Computed values

According to DFT (r2SCAN), PdAu2Sn4 (space group R-3m) (+1% uniaxial strain parallel to [0001]) has a lowest optical phonon at the zone centre (negative if imaginary) of 22.16 cm⁻¹. At the DFT (PBEsol) level, B6N5Sb (space group Pmm2) shows a lowest optical phonon at the zone centre (negative if imaginary) of -537.9 cm⁻¹. At the GFN1-xTB (tight binding) level, TiO (space group P-62m) (-2.4% biaxial strain in the (10-10) plane, other dimensions held) shows a lowest optical phonon at the zone centre (negative if imaginary) of 197.2 cm⁻¹. At the HISS level, Sr2PtAl (space group R3m) shows a lowest optical phonon at the zone centre (negative if imaginary) of 69.01 cm⁻¹. At the DFT (r2SCAN) level, CuSnBi (space group P63mc) (at 1 GPa) shows a lowest optical phonon at the zone centre (negative if imaginary) of 31.12 cm⁻¹. According to PET-OMAD-S (machine-learned potential), Ge2Sn3 (space group R3m) has a lowest optical phonon at the zone centre (negative if imaginary) of 26.79 cm⁻¹. At the BEEF-vdW level, TiRhCuPb (space group F-43m) shows a lowest optical phonon at the zone centre (negative if imaginary) of 100.6 cm⁻¹. According to DFT (PBEsol), Ta2NbRu (space group P4/mmm) (-0.75% biaxial strain parallel to (100)) has a lowest optical phonon at the zone centre (negative if imaginary) of 123.4 cm⁻¹. According to hybrid DFT (HSE06), RbCaSbI6 (space group P312) ((0001) in-plane biaxial strain of +1.5%, no out-of-plane cell relaxation) has a lowest optical phonon at the zone centre (negative if imaginary) of 19.11 cm⁻¹. At the DFT (PBEsol) level, V2Ni2PtPd (space group Pmm2) (-0.5% biaxial strain parallel to (100)) shows a lowest optical phonon at the zone centre (negative if imaginary) of 80.74 cm⁻¹. At the hybrid DFT (HSE06) level, MgZn3Se2Te2 (space group P3m1) ((0001) in-plane biaxial strain of -3.6%, no out-of-plane cell relaxation) shows a lowest optical phonon at the zone centre (negative if imaginary) of 25.98 cm⁻¹. At the DFT (r2SCAN) level, NbPtCu4 (space group F-43m) shows a lowest optical phonon at the zone centre (negative if imaginary) of 102.2 cm⁻¹. At the DFT (r2SCAN) level, RbKBr2F2 (space group Cmcm) (+1.5% biaxial strain parallel to (100)) shows a lowest optical phonon at the zone centre (negative if imaginary) of 33.62 cm⁻¹, a mean electronic relative permittivity of 2.642 and a long-wavelength refractive index (mean over directions) of 1.625. At the DFT (PBEsol) level, MgAg2SiS4 (space group I-42m) (at 2 GPa) shows a lowest optical phonon at the zone centre (negative if imaginary) of 43.49 cm⁻¹, a mean electronic relative permittivity of 6.144, a long-wavelength refractive index (mean over directions) of 2.479 and a birefringence (extraordinary less ordinary index) of 0.143. At the PET-OMat-S (machine-learned potential) level, CuCd2Zn3O6 (space group R3) shows a lowest optical phonon at the zone centre (negative if imaginary) of 62.50 cm⁻¹. At the DFT (r2SCAN) level, D019 WCo3 (-1% biaxial strain parallel to (0001)) shows a lowest optical phonon at the zone centre (negative if imaginary) of 104.9 cm⁻¹.